{"compound": "simple cubic elemental bismuth", "space_group": "Pm-3m", "method": "DFT-PBEsol", "unit cell volume [Å³]": 33.48, "number of atoms in the cell": 1}
{"compound": "HfTa3CN3", "space_group": "Amm2", "method": "DFT (r2SCAN)", "unit cell volume [Å³]": 176.9, "number of formula units Z": 2}
{"compound": "YCoNi3Sn", "space_group": "P2/m", "method": "DFT (r2SCAN)", "remark": "doubtful: a missing or small moment may come from starting with too little spin, or none", "unit cell volume [Å³]": 89.43, "number of formula units Z": 1, "volume per atom [Å³]": 14.90}
{"compound": "NaK2TlBr4", "space_group": "Cmmm", "method": "DFT-PBEsol", "unit cell volume [Å³]": 524.7, "number of formula units Z": 2, "volume per atom [Å³]": 32.79}
{"compound": "NbAl2C2", "space_group": "R-3m", "method": "DFT (r2SCAN)", "unit cell volume (hexagonal axes, 15 atoms) [Å³]": 178.4}
{"compound": "CsClF2", "space_group": "Pnnm", "method": "hybrid DFT (HSE06)", "unit cell volume (8 atoms) [Å³]": 224.5}
{"compound": "TiGe2", "space_group": "Immm", "method": "PET-OMat-S (machine-learned potential)", "unit cell volume [Å³]": 98.08, "number of formula units Z": 2}
{"compound": "Al2NbO5", "space_group": "P-1", "method": "DFT (r2SCAN)", "unit cell volume [Å³]": 157.9, "number of formula units Z": 2}
{"compound": "Al2S3 (dialuminum trisulfide)", "space_group": "R-3c", "method": "MACE-MPA-0 (machine-learned potential)", "unit cell volume (hexagonal axes) [Å³]": 527.1, "number of formula units Z": 6}
{"compound": "SrPuCl4", "space_group": "C2/c", "method": "r2SCAN+U", "unit cell volume [Å³]": 659.3, "number of formula units Z": 4}
{"compound": "Sr3MgIn2", "space_group": "P2/m", "method": "hybrid DFT (HSE06)", "unit cell volume [Å³]": 208.0, "number of atoms in the cell": 6, "volume per atom [Å³]": 34.67}
{"compound": "KClF2", "space_group": "R-3m", "method": "PET-MAD-S 1.6 (machine-learned potential)", "unit cell volume (hexagonal axes) [Å³]": 207.5, "number of formula units Z": 3}
{"compound": "Sn2TeS6", "space_group": "P-31m", "method": "MACE-MPA-0+D3(BJ) (machine-learned potential)", "unit cell volume [Å³]": 208.5, "number of formula units Z": 1}
{"compound": "AlB4N5", "space_group": "Cm", "method": "DFT (LDA)", "unit cell volume [Å³]": 180.1, "number of atoms in the cell": 20}
{"compound": "Au3Zn2Al", "space_group": "Cmmm", "method": "SG4", "unit cell volume [Å³]": 185.4, "number of formula units Z": 2, "volume per atom [Å³]": 15.45}
{"compound": "Mn2CoSi3", "space_group": "P3", "method": "DFT (r2SCAN)", "unit cell volume (24 atoms) [Å³]": 272.6}
{"compound": "CuAs2", "space_group": "P21/c", "method": "DFT (r2SCAN)", "unit cell volume [Å³]": 232.7, "number of atoms in the cell": 12}
{"compound": "LuBiTe3", "space_group": "R3m", "method": "r2SCAN+rVV10", "unit cell volume (hexagonal axes, Z = 3) [Å³]": 504.5}
{"compound": "TaNb4P5", "space_group": "C2/m", "method": "PET-OMat-S (machine-learned potential)", "unit cell volume [Å³]": 331.9, "number of formula units Z": 2}
{"compound": "NiSn4", "space_group": "P3_121", "method": "PET-OMat-S (machine-learned potential)", "unit cell volume (Z = 3) [Å³]": 353.2}
{"compound": "ordered Zr0.75Ti0.25N", "space_group": "Pmm2", "method": "AM05", "unit cell volume [Å³]": 89.50, "number of atoms in the cell": 8}
{"compound": "Zr2CBi", "space_group": "R3m", "method": "DFT (r2SCAN)", "unit cell volume (hexagonal axes) [Å³]": 225.4, "number of atoms in the cell": 12}
{"compound": "AgIn15Mo8O48", "space_group": "Cm", "method": "r2SCANh", "unit cell volume [Å³]": 1752, "number of formula units Z": 2}
{"compound": "CrCoP", "space_group": "Pmn2_1", "method": "DFT-PBE", "unit cell volume (12 atoms) [Å³]": 134.5}